First-principles data

Compound & Symmetry & System & Method & Remark & Result \\
\hline
CsEuI2Cl & P4/mbm & - & r²SCAN+rVV10 shifted to the HSE06 gap & - & refractive index at 589 nm (across c) 1.78; refractive index at 589 nm (along c) 1.74 \\
Os(0001) on WO3(−101) (monoclinic tungsten trioxide structure) & - & - & r²SCAN+rVV10 & - & spacing 1.99 Å \\
wurtzite BeTe & - & P = 1 GPa & PET-OMat-S (machine-learned potential) & - & volume 22.4 Å³ per atom \\
BaGe$_{4}$O$_{9}$ & P321 & Al replacing Ge, Wyckoff site 1a, x = 0, y = 0, z = 0 & r²SCAN with HSE06 band edges & - & zero phonon line (electron capture at charge 0) 3.49 eV; relaxation energy (electron capture at charge 0) 1.30 eV; mean phonon energy (electron capture at charge 0) 58 meV; lower bound on the Huang Rhys factor (electron capture at charge 0) 22.2; classical barrier to nonradiative capture (electron capture at charge 0) 0.93 eV; emission peak if radiative (electron capture at charge 0) 2.19 eV \\
LaAg$_{4}$In & Cmmm & - & DFT (r2SCAN) & - & resistivity at 300 K 22.4 μΩ cm \\
CuNb$_{2}$O$_{6}$ (100) surface & P-1 & film thickness 3.6 Å & DFT (r2SCAN) & not the ground state & surface energy 0.66 J/m² \\
Rb$_{3}$CdB$_{5}$O$_{10}$ & P2$_{1}$/c & - & DFT (r2SCAN) & - & energy above hull 0.0 meV/atom; cohesive energy 5.69 eV/atom; density 3.38 g/cm³ \\
VIr$_{3}$In$_{2}$ & P4/mmm & - & DFT (PBEsol) & - & volume 15.5 Å³ per atom \\
ordered NaI$_{0.2}$Cl$_{0.8}$ & I4/m & - & r²SCAN+rVV10 & - & nearest neighbours (Na–Cl) 2.71 Å; nearest neighbours (Na–I) 2.90 Å \\
RaIF & P4/nmm & - & r²SCAN+rVV10 & - & field gradient Vzz (F) -0.97 ×10²¹ V/m²; field gradient's asymmetry (F) 0.00 \\
Hg2STe & P3m1 & - & SG4 & - & volume 29.9 Å³ per atom \\
Se2IBr & C2/c & - & r²SCAN+rVV10 & - & energy above hull 84 meV/atom; cohesive energy 2.05 eV/atom; density 4.18 g/cm³; formation energy with spin-orbit coupling 0.032 eV/atom \\
CrTiNbO6 & P42nm & - & r²SCAN+U and HSE06 & has imaginary modes & electronic permittivity 5.71; refractive index 2.39; birefringence 0.173; reflectance below the gap 0.168; electronic polarisability 14.1 Å³ per formula unit; highest polar longitudinal frequency 817 cm-1 \\
TiWO$_{5}$ & I-4 & - & r²SCAN+U & - & energy of formation -2.62 eV per atom \\
Pb$_{15}$VS$_{48}$ & P1 & - & r²SCAN+rVV10 & - & density 4.71 g/cm³; energy above competing phases 105 meV/atom; cohesive energy 3.37 eV/atom \\
HfVO$_{4}$ & I4$_{1}$md & - & AM05 & - & net moment 0.17 μB per atom \\